First-principles data

compound; symmetry; theory; least direct gap by QSGW [eV]
montroydite (HgO); Pnma; QSGW; 3.55